Calculated properties

Q: What does DFT-HSE06 give for Cs1 F12 Li3 Ti2 (space group P312)?
A: The theoretical direct gap Eg^dir is 6.57 eV.

Q: What does DFT-HSE06 give for La3CmO4Cl4 (space group Pmm2)?
A: The theoretical direct gap Eg^dir is 5.65 eV and the theoretical band gap with SOC is 4.98 eV.

Q: What does DFT-HSE06 give for C4H10Cl4MoO2 (space group Cc)?
A: The theoretical direct gap Eg^dir is 1.71 eV.

Q: What does DFT-HSE06 give for LiGdOS (space group P4/nmm)?
A: The theoretical direct gap Eg^dir is 4.04 eV.

Task: estimate the DFT-HSE06 result for Ba4 P4 Pt3 Si16 (space group P-43n).
Answer: theoretical direct gap Eg^dir 0.57 eV

Q: What does DFT-HSE06 give for Sr2HgI4 (space group R-3m)?
A: The theoretical direct gap Eg^dir is 4.10 eV, the theoretical band gap with SOC is 3.96 eV and the theoretical minimum direct band gap with spin-orbit coupling is 4.09 eV.

Task: estimate the DFT-HSE06 result for Cr2 Cs2 N2 O15 U1 (space group P-1).
Answer: theoretical direct gap Eg^dir 3.96 eV, theoretical band gap with SOC 3.93 eV and theoretical minimum direct band gap with spin-orbit coupling 3.93 eV

Q: What does DFT-HSE06 give for vanadium(IV) oxide (space group Cc)?
A: The theoretical direct gap Eg^dir is 2.11 eV.

Q: What does r²SCAN+rVV10 give for Cd3 Cl10 In4 (space group I4/mmm)?
A: The theoretical direct gap Eg^dir is 2.46 eV.

Q: What does DFT-r2SCAN give for Bi3O4F (space group C2/c)?
A: The theoretical direct gap Eg^dir is 3.00 eV and the theoretical band gap with SOC is 2.67 eV.

Q: What does DFT-HSE06 give for K2 O18 Te4 U3 (space group P-1)?
A: The theoretical direct gap Eg^dir is 3.72 eV, the theoretical band gap with SOC is 3.39 eV and the theoretical minimum direct band gap with spin-orbit coupling is 3.52 eV.

Task: estimate the DFT-HSE06 result for Li2PuBr6 (space group P-31m).
Answer: theoretical direct gap Eg^dir 2.22 eV

Q: What does r²SCAN+U give for Mo1 O6 Ra2 Y1 (space group Immm)?
A: The theoretical direct gap Eg^dir is 0.78 eV and the theoretical band gap with SOC is 0.78 eV.

Task: estimate the DFT-r2SCAN result for F1 K2 S2 V1 (space group P-3m1).
Answer: theoretical direct gap Eg^dir 0.36 eV

Task: estimate the r²SCAN+rVV10 result for Al1 C3 Cl5 N1 S2 (space group P-1).
Answer: theoretical direct gap Eg^dir 0.90 eV

Task: estimate the DFT-HSE06 result for Cu1 F3 Fr1 (space group P4/mbm).
Answer: theoretical direct gap Eg^dir 4.94 eV and theoretical band gap with SOC 4.93 eV

Task: estimate the DFT-r2SCAN result for Cd2 S3 Zn1 (space group Cmc21).
Answer: theoretical direct gap Eg^dir 1.91 eV

Q: What does DFT-HSE06 give for SrCaB5O9Cl·H2O (space group P1)?
A: The theoretical direct gap Eg^dir is 7.32 eV.

Task: estimate the r²SCAN+rVV10 result for PdSO4 (space group Cc).
Answer: theoretical direct gap Eg^dir 1.39 eV

Task: estimate the DFT-HSE06 result for C14H10N2O2 (space group P-1).
Answer: theoretical direct gap Eg^dir 2.48 eV and theoretical band gap with SOC 2.46 eV

Task: estimate the GW (G0W0 from r²SCAN) result for Ba3 O9 Sc4 (space group R-3m).
Answer: theoretical direct gap Eg^dir 5.76 eV, renormalisation factor Z at the valence-band maximum 0.76, quasiparticle weight at the conduction band minimum 0.82, theoretical band gap with SOC 5.48 eV and theoretical minimum direct band gap with spin-orbit coupling 5.76 eV

Q: What does r²SCAN+rVV10 give for MgAs2 (space group P21/c)?
A: The theoretical direct gap Eg^dir is 0.66 eV.

Q: What does DFT-HSE06 give for Ag1 Cl6 Cs1 Zn2 (space group C2/c)?
A: The theoretical direct gap Eg^dir is 4.31 eV and the theoretical band gap with SOC is 4.24 eV.

Task: estimate the GW (G0W0 from r²SCAN) result for YF3 (space group P63/m).
Answer: theoretical direct gap Eg^dir 12.74 eV, renormalisation factor Z at the valence-band maximum 0.81, quasiparticle weight at the conduction band minimum 0.89, theoretical band gap with SOC 12.56 eV and theoretical minimum direct band gap with spin-orbit coupling 12.71 eV